Calculated properties

Task: estimate the the study of a defect in DD-RSH-CAM (with r2SCAN's lattice and size correction) result for a H interstitial defect (H<sub>i</sub>) in rynersonite (Ta<sub>2</sub>CaO<sub>6</sub>).
Answer: donor level below the CBM (DD-RSH-CAM) 0.96 eV, DD-RSH-CAM acceptor transition level of the defect relative to the valence band maximum 5.41 eV, deepest defect level from the nearest band edge (DD-RSH-CAM) 0.96 eV and ΔE<sub>form</sub>(H_i, q = +1, E<sub>F</sub> = E<sub>VBM</sub>) from DD-RSH-CAM with a H<sub>2</sub>(g) reservoir -3.89 eV